With HSE06 hybrid DFT, we obtain for Na1 Sb1 Se2 (space group C2/c, no. 15) a cell volume (Z = 4) of 441.5 Å³. With DFT-LDA, we obtain for ordered PbSe0.25S0.75 (space group Pm-3m, no. 221) a cell volume (8 atoms) of 200.9 Å³. With MACE-MPA-0 (machine-learned potential), we obtain for TiIn (space group Pm-3m) a cell volume of 38.91 Å³ and a number of formula units Z of 1. With SevenNet-l3i5 (machine-learned potential), we obtain for Mg2LiNi3In2 (space group P-4m2) a cell volume (8 atoms) of 122.5 Å³. Calculations on LiRu2B2 (space group P4/mbm) with r2SCAN meta-GGA yield a cell volume of 95.67 Å³ and a number of atoms in the cell of 10. Calculations on Ag1 B1 S2 (space group I-42d, no. 122) with PET-OMat-S+D3(BJ) (machine-learned potential) yield a cell volume of 251.6 Å³ and a number of atoms in the cell of 16. Calculations on Ge2 Mn2 Y1 (space group I4/mmm, no. 139) with r2SCAN meta-GGA yield a cell volume (10 atoms) of 183.1 Å³ and a volume per atom of 18.31 Å³. With r2SCAN meta-GGA, we obtain for Hf1 O8 Sr1 V2 (space group C2/m, no. 12) a cell volume of 367.7 Å³, a number of atoms in the cell of 24 and a volume per atom of 15.32 Å³. With r2SCAN meta-GGA, we obtain for Pb5 S1 Se5 Sn1 (space group Pm, no. 6) a cell volume (12 atoms) of 345.6 Å³ and a volume per atom of 28.80 Å³. With HSE06 hybrid DFT, we obtain for Be1 Cd4 Mg1 Se5 Te1 (space group Cm, no. 8) a cell volume (Z = 2) of 657.3 Å³. With DFT (PBEsol), we obtain for Cu1 In5 Pd4 (space group P3m1, no. 156) a cell volume of 181.1 Å³ and a number of formula units Z of 1. With r2SCAN meta-GGA, we obtain for Cs2PtAs2 (space group Pnma) a cell volume of 719.2 Å³ and a number of atoms in the cell of 20. Calculations on CaPdO3 (space group C2/m) with r2SCAN meta-GGA yield a cell volume (Z = 4) of 252.4 Å³ and a volume per atom of 12.62 Å³. With rev-vdW-DF2, we obtain for H2S (space group P42nm) a cell volume of 86.71 Å³ and a number of atoms in the cell of 6. With r2SCAN+rVV10, we obtain for Cd1 Se2 Sn1 (space group Pmmn, no. 59) a cell volume (Z = 2) of 228.0 Å³ and a volume per atom of 28.50 Å³. Calculations on zinc-blende ZnTe with DFT (PBEsol) yield a cell volume (Z = 4) of 223.2 Å³.